Simulation summary

compound & symmetry & theory & result \\
\hline
calcium heptafluorotantalate & P2_1/m & HSE06 & volume 16.3 Å³ per atom \\
RbY2H7 & Cmmm & PBE & volume 16.5 Å³ per atom \\
TaSCl3 & Pc & r2SCAN+rVV10 & density 4.19 g/cm³; energy above competing phases 17 meV/atom; cohesive energy 4.54 eV/atom \\
vacancy-ordered double perovskite cesium hafnium iodide & - & optB88-vdW & Poisson's ratio (Hill average) 0.277; longitudinal speed of sound in a polycrystal 2.136 km/s; transverse speed of sound in a polycrystal 1.186 km/s; elastic Debye temperature 111.1 K \\